DFT-HSE06 predicts that TiMo$_3$B$_4$ in Pmm2 has a Θ$_D$ (elastic) of 822.7 K.
DFT-r2SCAN predicts that Al$_2$BP$_3$ in I$\bar{4}$m2 has a Θ$_D$ (elastic) of 655.5 K.
DFT-PBEsol predicts that Cs2AgI in R3m has a Θ$_D$ (elastic) of 79.94 K.
DFT-PBEsol predicts that ZrGa$_2$Al in I$\bar{4}$m2 has a Θ$_D$ (elastic) of 464.2 K.
MACE-MPA-0+D3(BJ) (machine-learned potential) gives Mg$_2$Ge$_2$PBiAs$_2$ in C2 a Θ$_D$ (elastic) of 190.1 K.
PET-MAD-S 1.6 (machine-learned potential) gives InGa$_4$AlAs$_6$ in P3 a Θ$_D$ (elastic) of 311.6 K.
HISS predicts that LaScZnIn in P4$_2$/mmc has a Θ$_D$ (elastic) of 243.4 K.
MACE-MPA-0 (machine-learned potential) gives TaRhPtMn in I-4m2 a Θ$_D$ (elastic) of 334.5 K.